compound & symmetry & system & theory & remark & result \\
\hline
orthorhombic CaInClBr$_{2}$ & Cmcm & (100) slab, film thickness 8.5 Å & HSE06 & - & calculated bandgap 3.56 eV \\
trigonal C$_{12}$H$_{24}$Br$_{8}$Fe$_{3}$N$_{24}$ & P-3 & - & HSE06 & - & calculated bandgap 2.32 eV \\
Bi2In4S9 & P-3c1 & - & r2SCAN & - & α$_{a}$ (300 K) 8.5 ppm/K; coefficient of linear thermal expansion (CLTE) parallel to b at 300 K 8.5 ppm/K; linear thermal expansion coefficient along the c axis at 300 K 13.4 ppm/K \\
cubic potassium tantalum oxide & - & - & PBE & - & highest zone-center phonon frequency with LO-TO splitting 759 cm-1 \\
orthorhombic Co$_{2}$Ni & Immm & - & r2SCAN & - & m(Co) 1.96 Bohr magnetons; m(Ni) 0.75 Bohr magnetons \\
triclinic Sr(PF$_{6}$)F & P-1 & - & r2SCAN & without LO-TO splitting & top zone-centre optical mode 885 cm-1 \\
monoclinic sodium metaaluminate & Cm & - & derived from HSE06, and from the study of self-trapping (r²SCAN, with the carrier's self-interaction removed), with any spin-orbit correction & - & calculated energy gap, corrected for any spin-orbit coupling, minus the depth of the self-trapped hole (STH) state measured from the VBM 2.16 eV \\
monoclinic K$_{3}$InPu$_{2}$S$_{6}$ & C2/m & - & r²SCAN+rVV10 & - & nearest-neighbour In–S distance 2.70 Å; nearest-neighbour Pu–S distance 2.81 Å; nearest-neighbour K–S distance 3.15 Å \\
rhombohedral cadmium metasilicate & R-3 & - & SevenNet-0 (machine-learned potential) & - & lowest zone-centre optic mode frequency (negative when imaginary) 108.2 cm-1 \\
amorphous B51H28N21 at 2.017 g/cm³ & - & - & r²SCAN+rVV10 & a learned potential made the glass & minimum thermal conductivity κ$_{min}$ at 300 K from the Cahill model 1.9 W m-1 K-1; Cahill-Pohl minimum thermal conductivity at high temperature 3.3 W m-1 K-1; v$_{L}$ 10.1 km s⁻¹; transverse sound speed c$_{T}$ 5.85 km s⁻¹ \\
trigonal HfZr$_{3}$Pt$_{2}$N$_{2}$ & P3m1 & - & MACE-MPA-0 (machine-learned potential) & - & B$_{0}$ 158 GPa \\
monoclinic lutetium niobate & C2/m & - & HSE06 & - & calculated bandgap 4.90 eV \\
tetragonal LaRu$_{2}$Ga$_{2}$ & I4/mmm & - & r2SCAN & - & E$_{form}$ -0.43 eV per atom \\
KMnO2 & Cmcm & - & PBEsol & - & net magnetic moment μ 0.00 μ_B/atom \\
monoclinic CaAgO$_{2}$ & C2/m & - & LDA & - & V/N 12.6 Å3/atom \\
Bi2Sb2S3Te3 & - & neutral S vacancy (next to 1 Bi and 2 Sb) in a sheet, 20-atom cell & optB88-vdW & - & calculated maximum gap around the Fermi energy 0.448 eV; calculated energy of the lowest unoccupied state relative to the highest occupied state 0.379 eV \\
Ba2LaTaO6 & P21/c & Mg on La's site, in the growth that favours it most & r²SCAN with HSE06 band edges & - & formation energy E$_{f}$ of the defect with charge +2 for a Fermi level at the top of the valence band 0.40 eV; formation energy E$_{f}$ of the defect with charge 0 for a Fermi level at the top of the valence band 1.81 eV; formation energy E$_{f}$ of the defect with charge -1 for a Fermi level at the top of the valence band 2.79 eV \\
tetragonal K$_{2}$NaOI & P4/mmm & - & r²SCAN+rVV10 & - & m$_{e}$* (DOS) 0.37 m0; effective density of states in the conduction band at 300 K 5.6e+18 per cm³; spacing of the two lowest CBs 1.43 eV; m$_{h}$* 2.4 m0; hole DOS mass m$_{dh}$ 7.7 m0; effective valence band density of states (300 K) 5.4e+20 per cm³ \\
ferroelectric orthorhombic hafnium dioxide & - & V$_{\mathrm{O}}$-H$_{\mathrm{i}}$ & PBE0 & - & transition level (-1/-3) above E$_{v}$ 5.92 eV \\
Pb(110) [Fm-3m]/CuBr(110) [F-43m] & - & - & r²SCAN+rVV10 & this method failed a lab check: work of separation & work of separation (WoS) 0.378 J/m² \\
rhombohedral SrBi$_{2}$SnS$_{6}$ & R3 & - & r²SCAN+rVV10 & - & bulk modulus divided by modulus of rigidity 4.74; longitudinal wave velocity 3.83 km s⁻¹; shear-wave speed c$_{s}$ 1.55 km s⁻¹; Debye sound velocity v$_{D}$ 1.76 km s⁻¹; Debye temp. 176 K; theoretical minimum κ$_{L}$ 0.44 W m-1 K-1 \\
rhombohedral Ti$_{6}$Pt$_{2}$CN & R-3 & - & the RPA on formation and cohesion (on r²SCAN's orbitals) & - & E$_{coh}$ (RPA) 6.11 eV per atom \\
Sr2PdPt2 & Immm & - & r2SCAN & - & imaginary part of the interband dielectric function at 3 eV 9.5; imaginary part of the interband dielectric function at 5 eV 6.4 \\
cubic TiS2 & Fd-3m & - & r²SCAN+SOC & - & calculated energy of the lowest unoccupied state relative to the highest occupied state 0.000 eV \\
Cu2SnSeS2 & Cc & - & PBEsol & - & mean bond length between the Sn site and its 4 nearest neighbours 2.511 Å \\
rhombohedral Ti$_{2}$Co$_{2}$Sn & R-3m & - & r2SCAN & - & Fermi-level DOS projected onto Ti 3d orbitals (per eV per Ti atom) 0.83; Fermi-level DOS projected onto Co 3d orbitals (per eV per Co atom) 0.53; Fermi-level DOS projected onto Sn 5s orbitals (per eV per Sn atom) 0.012; Fermi-level DOS projected onto Sn 5p orbitals (per eV per Sn atom) 0.065 \\
monoclinic gallium(II) iodide & C2/m & - & r²SCAN+rVV10 shifted to the HSE06 gap & - & calculated onset–gap separation (E$_{onset}$ − E$_{gap}$) 0.18 eV; lowest photon energy with direct absorption coefficient α$_{dir}$ ≥ 10 μm⁻¹ 3.08 eV; direct-transition absorption coefficient α(589 nm) 0.00 per μm; limiting efficiency of a 0.5-micrometre-thick solar cell based on the direct absorption spectrum 11.3 % \\
monoclinic GaAl$_{2}$As$_{3}$ & Cc & - & HSE06 + SOC & - & σ/τ in the direction of maximum conductivity at zero doping and T = 900 K 4.1e-05 ×10¹⁸ per Ω m s; electrical conductivity divided by relaxation time (undoped, second-best conducting axis, 900 K) 4.1e-05 ×10¹⁸ per Ω m s; smallest eigenvalue of the σ/τ tensor at zero doping and 900 K 3.9e-05 ×10¹⁸ per Ω m s \\
rhombohedral Ba$_{7}$EuIr$_{2}$O$_{12}$ & R32 & - & r2SCAN & - & calculated bandgap 0.16 eV \\
HfMo$_{2}$(110) [Fd-3m]/Bi$_{2}$Al$_{4}$O$_{9}$(001) [Pbam] & - & - & r²SCAN+rVV10 & - & shortest interatomic distance across the interface 2.02 Å; interface dipole 0.819 eV \\
tetragonal VRu$_{2}$Ga & P4/mmm & - & MS0 & - & V/N 13.3 Å3/atom \\
trigonal MgCdSSe & P3m1 & pressure: 3 GPa & r2SCAN & - & change in cell volume -4.832 % \\